Simulation summary

r2SCAN with HSE06 band edges predicts that the cadmium vacancy (V_Cd) in tetragonal BeCdGe2P4 (space group No. 82) (remark: further charges may be stable) has a number of unpaired electrons in the +1 charge state of 1, a number of unpaired electrons in the 0 charge state of 0.00 and a number of unpaired electrons in the -2 charge state of 0.00.
r2SCAN with HSE06 band edges gives the oxygen vacancy (V_O) in monoclinic Bi2CaO4 (space group No. 15) (on the 8f position with (x, y, z) = (0.1, 0.06, 0.28)) (remark: further charges may be stable) a number of unpaired electrons in the +2 charge state of 0.00, a number of unpaired electrons in the +1 charge state of 1 and a number of unpaired electrons in the 0 charge state of 0.00.
r2SCAN with HSE06 band edges predicts that nitrogen replacing oxygen (N_O) in hexagonal Li2O2 (space group No. 189) (Wyckoff position 2e at (0, 0, 0.31)) has a number of unpaired electrons in the +1 charge state of 0.00, a number of unpaired electrons in the 0 charge state of 1 and a number of unpaired electrons in the -1 charge state of 0.00.
r2SCAN with HSE06 band edges gives a strontium antisite on the scandium site (Sr_Sc) in orthorhombic GaS5ScSr2 (space group No. 36) (remark: further charges may be stable) a number of unpaired electrons in the 0 charge state of 1 and a number of unpaired electrons in the -1 charge state of 0.00.
r2SCAN with HSE06 band edges predicts that La on In's site in La3InO6 (space group Cmc21) (remark: further charges may be stable) has a number of unpaired electrons in the +1 charge state of 1, a number of unpaired electrons in the 0 charge state of 0.00 and a number of unpaired electrons in the -2 charge state of 0.00.
r2SCAN with HSE06 band edges gives a bismuth self-interstitial (Bi_i) in pucherite (BiO4V) a number of unpaired electrons in the +5 charge state of 0.00, a number of unpaired electrons in the +3 charge state of 0.00, a number of unpaired electrons in the +1 charge state of 0.00 and a number of unpaired electrons in the 0 charge state of 1.
r2SCAN+rVV10 with HSE06 band edges predicts that titanium replacing niobium (Ti_Nb) in rhombohedral Cl6LiNb (space group No. 148) (remark: The perfect crystal gains by a distortion that a defect or a carrier set off in another calculation, so it is probably unstable at 0 K, and these numbers are for the undistorted form) has a number of unpaired electrons in the +1 charge state of 0.00, a number of unpaired electrons in the 0 charge state of 1 and a number of unpaired electrons in the -1 charge state of 0.00.
r2SCAN with HSE06 band edges predicts that chlorine replacing oxygen (Cl_O) in orthorhombic Au2O3 (space group No. 43) (8a position with (x, y, z) = (0, 0, 0.06)) has a number of unpaired electrons in the +1 charge state of 0.00 and a number of unpaired electrons in the 0 charge state of 1.
r2SCAN with HSE06 band edges gives zirconium replacing yttrium (Zr_Y) in monoclinic LaO12Y7 (space group No. 15) (Wyck. 4b, frac. coords. 0 0.5 0) (remark: further charges may be stable) a number of unpaired electrons in the +1 charge state of 0.00 and a number of unpaired electrons in the 0 charge state of 1.
r2SCAN+rVV10 with HSE06 band edges predicts that nickel replacing germanium (Ni_Ge) in orthorhombic Ag2GeSTe2 (space group No. 36) (remark: further charges may be stable) has a number of unpaired electrons in the -1 charge state of 3 and a number of unpaired electrons in the -2 charge state of 2.
r2SCAN+rVV10 with HSE06 band edges predicts that Ni on V's site in V2O5 (space group C2/m) (remark: further charges may be stable) has a number of unpaired electrons in the +3 charge state of 2, a number of unpaired electrons in the +2 charge state of 1, a number of unpaired electrons in the -1 charge state of 4 and a number of unpaired electrons in the -2 charge state of 1.
r2SCAN with HSE06 band edges gives the oxygen vacancy (V_O) in hexagonal LiNbO2 (space group No. 194) a number of unpaired electrons in the 0 charge state of 0.00, a number of unpaired electrons in the -1 charge state of 1 and a number of unpaired electrons in the -2 charge state of 0.00.
r2SCAN with HSE06 band edges gives titanium replacing niobium (Ti_Nb) in orthorhombic Nb2Pd3Se8 (space group No. 55) a number of unpaired electrons in the 0 charge state of 1 and a number of unpaired electrons in the -1 charge state of 0.00.
r2SCAN+rVV10 with HSE06 band edges predicts that rhenium replacing molybdenum (Re_Mo) in orthorhombic MoS4W (space group No. 38) has a number of unpaired electrons in the +1 charge state of 0.00 and a number of unpaired electrons in the 0 charge state of 1.
r2SCAN with HSE06 band edges gives bromine replacing sulfur (Br_S) in tetragonal NaS2 (space group No. 122) (Wyckoff position 16e at (0.03, 0.25, 0.3)) a number of unpaired electrons in the +1 charge state of 0.00, a number of unpaired electrons in the 0 charge state of 1 and a number of unpaired electrons in the -1 charge state of 0.00.
r2SCAN with HSE06 band edges predicts that interstitial O in Zn4P6ON12 (space group I-43m) has a number of unpaired electrons in the 0 charge state of 0.00, a number of unpaired electrons in the -1 charge state of 1 and a number of unpaired electrons in the -2 charge state of 0.00.